Formula & Symmetry & Theory & Remark & Result \\
\hline
rhombohedral CaTiCl6 & R-3, rhombohedral & r2SCAN meta-GGA & - & cell volume (hexagonal axes, 24 atoms) 606.7 Å³; volume per atom 25.28 Å³ \\
LiRuF6 & R-3 & GGA-PBEsol & - & conventional cell volume (hexagonal axes, 24 atoms) 318.1 Å³ \\
monoclinic ZrTiAg & Cm, monoclinic & PET-OMat-S (machine-learned potential) & - & unit-cell volume (6 atoms) 116.5 Å³ \\
rhombohedral Nb2CSi & R-3m, rhombohedral & PET-OMAD-S (machine-learned potential) & - & conventional cell volume (hexagonal axes, 12 atoms) 166.7 Å³ \\
orthorhombic Rb2VO3 & Cmcm, orthorhombic & r2SCAN+U & - & volume of the unit cell (24 atoms) 483.6 Å³ \\
monoclinic La2Fe2Al2C & C2/m, monoclinic & r2SCAN meta-GGA & - & volume of the conventional unit cell (Z = 2) 266.8 Å³; volume per atom 19.06 Å³ \\
orthorhombic Cu2GeO3 & Imm2, orthorhombic & HSE06 hybrid DFT & doubtful: it relaxed to a cell whose proportions differ from the given one's by over 8% & unit cell volume (12 atoms) 149.0 Å³; volume per atom 12.42 Å³ \\
orthorhombic Si2CSn & Fmm2, orthorhombic & GGA-PBEsol & - & unit cell volume (16 atoms) 296.8 Å³ \\
β-copper monochloride & - & PW91 & - & conventional cell volume 81.59 Å³; number of formula units Z 2; volume per atom 20.40 Å³ \\
orthorhombic YHfZr7Al3 & Cmmm, orthorhombic & r2SCAN meta-GGA & - & unit cell volume (Z = 4) 1030 Å³ \\
orthorhombic V2Pd & Fmmm, orthorhombic & MACE-MPA-0 (machine-learned potential) & - & cell volume (12 atoms) 169.5 Å³; volume per atom 14.12 Å³ \\
rhombohedral Rb2Li2SrP2 & R-3m, rhombohedral & r2SCAN meta-GGA & - & cell volume V (hexagonal axes) 711.6 Å³; number of atoms in the cell 21; volume per atom 33.89 Å³ \\
rhombohedral Cs3Cr2Br9 & R3m, rhombohedral & GGA-PBE & - & conventional cell volume (hexagonal axes) 1520 Å³; number of atoms in the cell 42 \\
monoclinic Mg2CoZn2In & C2/m, monoclinic & r2SCAN+rVV10 & - & cell volume V 196.9 Å³; number of atoms in the cell 12 \\
orthorhombic Ni6Ga6Sb & Immm, orthorhombic & GGA-PBE & - & unit cell volume (26 atoms) 364.3 Å³ \\
rhombohedral PdMnO2 & R-3m, rhombohedral & PET-OMat-S (machine-learned potential) & - & unit-cell volume (hexagonal axes, Z = 3) 147.6 Å³; volume per atom 12.30 Å³ \\